Computed values

Gd$_6$AmO$_{12}$ (R-3, No. 148) / DFT-r2SCAN / formation energy relative to the convex hull: 0.0 meV per atom / cohesive energy per atom: 6.65 eV/atom / ρ$_{calc}$: 8.27 g/cm³ / heat of formation with spin-orbit effects included: -3.505 eV/atom
RbTmTe$_4$ (P4/nbm, No. 125) / r²SCAN+rVV10 (remark: 4f levels left out) / formation energy relative to the convex hull: 1 meV per atom / ρ$_{calc}$: 6.16 g/cm³ / heat of formation with spin-orbit effects included: -1.066 eV/atom
Cs$_2$Mg(SeO$_4$)$_2$·6H$_2$O Tutton's salt / DFT-r2SCAN / formation energy relative to the convex hull: 0.0 meV per atom / cohesive energy per atom: 3.73 eV/atom / ρ$_{calc}$: 2.96 g/cm³
RbKNaBP$_2$ (C2/m, No. 12) / r²SCAN+rVV10 / formation energy relative to the convex hull: 0.0 meV per atom / cohesive energy per atom: 3.24 eV/atom / ρ$_{calc}$: 2.22 g/cm³